* LiBiSe2 in P-3m1, No. 164: DFT-r2SCAN unit cell volume 98.12 Å³, number of formula units Z 1, volume per atom 24.53 Å³